Simulation summary

r2SCAN+rVV10 gives Ge1 La6 P2 Te3 [C2/m, no. 12] a ħω_p (intraband, unscreened) of 3.19 eV, a smallest eigenvalue of the unscreened plasma frequency tensor of 2.73 eV, a lowest plasmon energy of 14.31 eV, a solar absorptance at zero transmittance of 68 %, a daylight transmittance of a 10 nm film of 57 % and a hyperbolic bandwidth of 0.00 eV.